compound, space group, method, result
Li2Ni2PdO6, C2/m, r2SCAN+U shifted to the HSE06 gap, long-wavelength refractive index 2.43; ion-clamped dielectric constant 5.91; optical constant n at 589 nm 2.63; Δn(λ → ∞) 0.452; birefringence at 589 nm 0.518; threshold energy for direct absorption of 1 per micrometer 2.35 eV
C14H11BrO2S, "P21, No. 4", r2SCAN+rVV10 shifted to the HSE06 gap, long-wavelength refractive index 1.99; ion-clamped dielectric constant 3.94; optical constant n at 589 nm 2.18; Δn(λ → ∞) 0.636; birefringence at 589 nm 0.971; threshold energy for direct absorption of 1 per micrometer 2.85 eV
Ac2SiBr2, "P-3m1, No. 164", r2SCAN+rVV10 shifted to the HSE06 gap, long-wavelength refractive index 3.08; ion-clamped dielectric constant 9.52; optical constant n at 589 nm 2.52; Δn(λ → ∞) 0.642; birefringence at 589 nm 0.851; threshold energy for direct absorption of 1 per micrometer 0.88 eV
SrInAs, "P3m1, No. 156", r2SCAN+rVV10 shifted to the HSE06 gap, long-wavelength refractive index 3.56; ion-clamped dielectric constant 12.7; optical constant n at 589 nm 4.50; Δn(λ → ∞) 0.038; birefringence at 589 nm 0.433; threshold energy for direct absorption of 1 per micrometer 0.74 eV
C38H32Cl4Si2, P-1, r2SCAN+rVV10 shifted to the HSE06 gap, long-wavelength refractive index 1.78; ion-clamped dielectric constant 3.16; optical constant n at 589 nm 1.82; Δn(λ → ∞) 0.310; birefringence at 589 nm 0.343; reciprocal dispersive power 23
SrY2F8, "P4/mmm, No. 123", r2SCAN shifted to the HSE06 gap, long-wavelength refractive index 1.47; ion-clamped dielectric constant 2.15; optical constant n at 589 nm 1.47; Δn(λ → ∞) 0.002; birefringence at 589 nm 0.002; reciprocal dispersive power 98
Sr2BN2I, "P21/m, No. 11", r2SCAN shifted to the HSE06 gap, long-wavelength refractive index 1.90; ion-clamped dielectric constant 3.62; optical constant n at 589 nm 1.95; Δn(λ → ∞) 0.077; birefringence at 589 nm 0.086; reciprocal dispersive power 26
CaGe7N10, "Pc, No. 7", r2SCAN shifted to the HSE06 gap, long-wavelength refractive index 2.06; ion-clamped dielectric constant 4.24; optical constant n at 589 nm 2.11; Δn(λ → ∞) 0.031; birefringence at 589 nm 0.033; reciprocal dispersive power 29
NaUI4, "C2/m, No. 12", r2SCAN+rVV10 shifted to the HSE06 gap, long-wavelength refractive index 2.00; ion-clamped dielectric constant 4.01; optical constant n at 589 nm 2.08; Δn(λ → ∞) 0.096; birefringence at 589 nm 0.130; threshold energy for direct absorption of 1 per micrometer 1.88 eV
CuAl3Se5, P1, r2SCAN shifted to the HSE06 gap, long-wavelength refractive index 2.43; ion-clamped dielectric constant 5.89; optical constant n at 589 nm 2.57; Δn(λ → ∞) 0.026; birefringence at 589 nm 0.036; reciprocal dispersive power 12
Ba10MgMn6O24F2, "P1, No. 1", r2SCAN+U shifted to the HSE06 gap, long-wavelength refractive index 1.89; ion-clamped dielectric constant 3.58; optical constant n at 589 nm 1.95; Δn(λ → ∞) 0.040; birefringence at 589 nm 0.047; threshold energy for direct absorption of 1 per micrometer 3.06 eV
Cu2In2O5, "P2/c, No. 13", r2SCAN shifted to the HSE06 gap, long-wavelength refractive index 2.13; ion-clamped dielectric constant 4.53; optical constant n at 589 nm 2.24; Δn(λ → ∞) 0.129; birefringence at 589 nm 0.166; threshold energy for direct absorption of 1 per micrometer 2.88 eV